Compound, Space group, Method, Result
rhombohedral Al₃Ba₃GeSi₂, "R32, rhombohedral", MACE-MPA-0 (machine-learned potential), "volume of the unit cell (hexagonal axes, Z = 3) 748.3 Å³"
rhombohedral bismuth lanthanum indium oxide Bi₂LaInO₆, "R3, rhombohedral", DFT (r2SCAN), volume of the unit cell (hexagonal axes) 477.5 Å³; number of atoms in the cell 30
tetragonal CGa₂S, "P4̄m2, tetragonal", PET-OMAD-S+D3(BJ) (machine-learned potential), conventional cell volume (Z = 1) 61.09 Å³; volume per atom 15.27 Å³
SrZnSn5, P1, DFT (r2SCAN), cell volume 225.1 Å³; number of atoms in the cell 7